[DFT-r2SCAN] chromium thorium sulfide (CrThS3) (Pnma), (100) facet, outermost layer 2 S, subsurface Th and S: filled surface states above valence top = 0.14 eV, tensile surface stress averaged over directions = 0.3 N/m
[DFT-r2SCAN] Ca2NBr(10-11) slab (R-3m), outermost layer a half-occupied layer of Br, subsurface Ca: filled surface states above valence top = 0.20 eV, empty surface states below conduction bottom = 0.17 eV, tensile surface stress averaged over directions = 0.7 N/m